Calculated properties

r²SCAN predicts that Co₇₃Zr₁₅B₁₂ glass (remark: a learned potential made the glass) has a vibrational entropy at 300 K of 3.44 k_B per atom and a zero-point energy of 41.5 meV/atom.
r²SCAN gives WCrNiIr [Pmmm] an energy above hull of 101 meV/atom, a cohesive energy of 5.89 eV/atom, a states at Fermi level of 0.45 per eV per atom, an unenhanced Sommerfeld coefficient of 4.24 mJ/(mol K²), a density of 15.42 g/cm³ and a formation energy with spin-orbit coupling of -0.080 eV/atom.
r²SCAN predicts that Ag₂OF [Imma] has an energy above hull of 73 meV/atom, a cohesive energy of 2.95 eV/atom, a states at Fermi level of 0.07 per eV per atom, an unenhanced Sommerfeld coefficient of 0.64 mJ/(mol K²) and a density of 7.45 g/cm³.
r²SCAN+rVV10 predicts that CsC₃N₃Se₃ [C2/c] has an isochoric heat capacity (50 K) of 90 J/(mol K), an isochoric heat capacity (100 K) of 134 J/(mol K), an isochoric heat capacity (200 K) of 178 J/(mol K), an isochoric heat capacity (298 K) of 198 J/(mol K), an isochoric heat capacity (600 K) of 221 J/(mol K) and an isochoric heat capacity (1000 K) of 233 J/(mol K).
r²SCAN gives the compound NiZn a volume change on forming from the elements of -7.31 %, a heat of formation of -48.96 kJ/mol, an energy above competing phases of -29.92 kJ/mol, a Young's modulus of 187.400 GPa, a bulk modulus of 169.9 GPa and a shear modulus of 71.2 GPa.
PBEsol+DMFT gives intermetallic Ni₅Co₂Sn [I4/mmm] an electronic heat capacity coefficient γ of 133.92 mJ/(mol K²).
PBEsol+DMFT gives intermetallic ScTi₅Zn₇ [R3m] an electronic heat capacity coefficient γ of 56.28 mJ/(mol K²).
r²SCAN+rVV10 gives Y₆AsP₂Te₃ [C2/m] an energy above hull of 15 meV/atom, a cohesive energy of 5.45 eV/atom, a states at Fermi level of 0.38 per eV per atom, an unenhanced Sommerfeld coefficient of 10.7 mJ/(mol K²), a density of 5.60 g/cm³ and a formation energy with spin-orbit coupling of -1.801 eV/atom.
r²SCAN predicts that intermetallic Cu₃Au₂Zn₂ [C2/m] has an energy above hull of 75 meV/atom, a cohesive energy of 3.13 eV/atom, a states at Fermi level of 0.26 per eV per atom, an unenhanced Sommerfeld coefficient of 4.34 mJ/(mol K²), a density of 12.15 g/cm³ and a formation energy with spin-orbit coupling of -0.073 eV/atom.
r²SCAN predicts that Tm2Au2Sn [P42/mnm] (remark: 4f levels left out) has an energy above hull of 36 meV/atom, a states at Fermi level of 0.27 per eV per atom, an unenhanced Sommerfeld coefficient of 3.20 mJ/(mol K²), a density of 12.68 g/cm³ and a formation energy with spin-orbit coupling of -0.943 eV/atom.
r²SCAN gives AgP₂O₆ [Cmcm] an isochoric heat capacity (50 K) of 26.1 J/(mol K), an isochoric heat capacity (100 K) of 61.2 J/(mol K), an isochoric heat capacity (200 K) of 113.4 J/(mol K), an isochoric heat capacity (298 K) of 144.9 J/(mol K), an isochoric heat capacity (600 K) of 192.6 J/(mol K) and an isochoric heat capacity (1000 K) of 211.5 J/(mol K).
r²SCAN predicts that gallium aluminum oxide (GaAl₃O₆) [P1̄] has an isochoric heat capacity (50 K) of 8 J/(mol K), an isochoric heat capacity (100 K) of 41 J/(mol K), an isochoric heat capacity (200 K) of 114 J/(mol K), an isochoric heat capacity (298 K) of 164 J/(mol K), an isochoric heat capacity (600 K) of 221 J/(mol K) and an isochoric heat capacity (1000 K) of 238 J/(mol K).
PBEsol+DMFT gives tungsten iron silicide (WFe₃Si₂) [P4/mmm] an electronic heat capacity coefficient γ of 8.490 mJ/(mol K²).
r²SCAN gives intermetallic MgRhCuAu [Pmmm] an energy above hull of 15 meV/atom, a cohesive energy of 3.93 eV/atom, a states at Fermi level of 0.57 per eV per atom, an unenhanced Sommerfeld coefficient of 5.40 mJ/(mol K²), a density of 11.04 g/cm³ and a formation energy with spin-orbit coupling of -0.323 eV/atom.
r²SCAN predicts that Ti8GaSb2 [C2/m] has an energy above hull of 77 meV/atom, a cohesive energy of 4.50 eV/atom, a states at Fermi level of 0.52 per eV per atom, an unenhanced Sommerfeld coefficient of 13.5 mJ/(mol K²), a density of 5.87 g/cm³ and a formation energy with spin-orbit coupling of -0.371 eV/atom.
r²SCAN gives Ag₂Ga with 4 of 9 Ga atoms replaced by Pb (remark: it fails the test of stability) a volume change on forming from the elements of -3.33 %, a heat of formation of 0.0742 eV/atom and an energy above competing phases of 0.080 eV/atom.
r²SCAN gives intermetallic Y₄Pd₃Ag [Pmm2] an energy above hull of 6 meV/atom, a cohesive energy of 4.72 eV/atom, a states at Fermi level of 0.65 per eV per atom, an unenhanced Sommerfeld coefficient of 12.32 mJ/(mol K²) and a density of 7.10 g/cm³.
r²SCAN gives Li4SrCaSi2O8 [Pbcm] an isochoric heat capacity (50 K) of 27 J/(mol K), an isochoric heat capacity (100 K) of 91 J/(mol K), an isochoric heat capacity (200 K) of 205 J/(mol K), an isochoric heat capacity (298 K) of 274 J/(mol K), an isochoric heat capacity (600 K) of 357 J/(mol K) and an isochoric heat capacity (1000 K) of 382 J/(mol K).
PBEsol+DMFT predicts that intermetallic Ni₅Ag₃ [Fmmm] has an electronic heat capacity coefficient γ of 129.84 mJ/(mol K²).
PBEsol+DMFT gives ZrNiAl-type HfRuP an electronic heat capacity coefficient γ of 5.511 mJ/(mol K²).
r²SCAN predicts that tantalum nickel boride (Ta₂NiB₂) [Immm] has an energy above hull of 29 meV/atom, a cohesive energy of 7.32 eV/atom, a states at Fermi level of 0.42 per eV per atom, an unenhanced Sommerfeld coefficient of 4.95 mJ/(mol K²), a density of 13.36 g/cm³ and a formation energy with spin-orbit coupling of -0.726 eV/atom.
r²SCAN gives Y5CuGa4 [P4/mmm] an energy above hull of 99 meV/atom, a cohesive energy of 4.15 eV/atom, a states at Fermi level of 0.59 per eV per atom, an unenhanced Sommerfeld coefficient of 13.9 mJ/(mol K²) and a density of 5.85 g/cm³.
r²SCAN gives manganese rhodium selenide (Mn₂RhSe₄) [Cm] an isochoric heat capacity (50 K) of 57.4 J/(mol K), an isochoric heat capacity (100 K) of 119.7 J/(mol K), an isochoric heat capacity (200 K) of 157.5 J/(mol K), an isochoric heat capacity (298 K) of 166.6 J/(mol K), an isochoric heat capacity (600 K) of 172.2 J/(mol K) and an isochoric heat capacity (1000 K) of 173.6 J/(mol K).
PBEsol+DMFT predicts that SrCoZnP [P4/nmm] has an electronic heat capacity coefficient γ of 9.924 mJ/(mol K²).
r²SCAN+rVV10 gives Ga₂O₃-doped SnO₂ glass (11.1 mol% Ga₂O₃) (remark: a learned potential made the glass) a vibrational entropy at 300 K of 2.32 k_B per atom and a zero-point energy of 69.5 meV/atom.
PBEsol+DMFT predicts that intermetallic HfTiMo₂ [Fm3̄m] has an electronic heat capacity coefficient γ of 17.208 mJ/(mol K²).
r²SCAN gives Sc6IrPd5 [Cmmm] an energy above hull of 0.0 meV/atom, a cohesive energy of 5.27 eV/atom, a states at Fermi level of 0.58 per eV per atom, an unenhanced Sommerfeld coefficient of 16.4 mJ/(mol K²), a density of 7.80 g/cm³ and a formation energy with spin-orbit coupling of -0.947 eV/atom.
r²SCAN gives intermetallic Sc₄NiPd₂ [R3̄m] an energy above hull of 69 meV/atom, a cohesive energy of 4.75 eV/atom, a states at Fermi level of 0.70 per eV per atom, an unenhanced Sommerfeld coefficient of 11.62 mJ/(mol K²) and a density of 5.59 g/cm³.
r²SCAN predicts that bismuth aluminum osmium oxide (BiAlOsO₆) [P312] has an energy above hull of 32 meV/atom, a cohesive energy of 5.20 eV/atom, a states at Fermi level of 0.20 per eV per atom, an unenhanced Sommerfeld coefficient of 4.14 mJ/(mol K²), a density of 7.95 g/cm³ and a formation energy with spin-orbit coupling of -1.701 eV/atom.
PBEsol+DMFT predicts that Pd₄Pt₄SiGe₃ [I4mm] has an electronic heat capacity coefficient γ of 3.82 mJ/(mol K²).
first-order quasi-harmonic phonons in HSE06 (with r²SCAN's k-mesh correction) predicts that Mg4P6N12Te [I-43m] has a mean linear thermal expansion at 300 K by HSE06 of 2.4 10⁻⁶/K, a mean linear thermal expansion from 300 to 1000 K by HSE06 of 3.9 10⁻⁶/K, a mean Grüneisen parameter at 300 K by HSE06 of 0.59, a thermal pressure coefficient at 300 K by HSE06 of 1.10 MPa/K, a Reuss bulk modulus at 300 K by HSE06 of 151.8 GPa and a heat capacity at constant pressure at 300 K by HSE06 of 338 J/(mol K).
r²SCAN gives ZrIrZn [Cmcm] an energy above hull of 0.0 meV/atom, a cohesive energy of 5.57 eV/atom, a states at Fermi level of 0.37 per eV per atom, an unenhanced Sommerfeld coefficient of 2.58 mJ/(mol K²), a density of 11.33 g/cm³ and a formation energy with spin-orbit coupling of -0.804 eV/atom.